First-principles data

TaVO5 (No. 129), neutral vacancy on the vanadium sublattice (v_V), simulation box of 28 atoms by DFT (PBEsol) => mean outward shift of the defect site's first shell of neighbours -0.178 Å, largest shift of a host atom 0.335 Å
HfZr2S6 (P-3m1), neutral Zr-on-Hf antisite, 36-atom cell by r2SCAN meta-GGA => mean outward shift of the defect site's first shell of neighbours 0.018 Å, largest shift of a host atom 0.033 Å
La3Ru2 (No. 167), neutral vacancy on the La sublattice (VLa), simulation box of 30 atoms by r2SCAN meta-GGA => mean outward shift of the defect site's first shell of neighbours -0.571 Å, largest shift of a host atom 1.350 Å
Sc2GeSe4 (No. 160), neutral vacancy on the Se sublattice (VSe) (site 4 of 4), simulation box of 28 atoms by r²SCAN+D3(BJ) => mean outward shift of the defect site's first shell of neighbours -0.016 Å, largest shift of a host atom 0.299 Å
FeCoAl (No. 156), neutral Fe antisite on the Co site (FeCo) (8-fold site), simulation box of 36 atoms by r2SCAN meta-GGA (remark: doubtful: a reported test of magnetic order or of stability may not show what is said of it) => mean outward shift of the defect site's first shell of neighbours 0.079 Å, largest shift of a host atom 0.177 Å
TiBiSe2 (No. 187), neutral Ti antisite on the Bi site (TiBi), simulation box of 36 atoms by r2SCAN meta-GGA => mean outward shift of the defect site's first shell of neighbours -0.165 Å, largest shift of a host atom 0.264 Å
MgGa5 (R32), neutral Mg vacancy, 24-atom cell by DFT (PBEsol) => mean outward shift of the defect site's first shell of neighbours -0.090 Å, largest shift of a host atom 0.121 Å
Ta2W4Mo (Cm), neutral W vacancy (site 1 of 4), 28-atom cell by r2SCAN meta-GGA => mean outward shift of the defect site's first shell of neighbours -0.039 Å, largest shift of a host atom 0.110 Å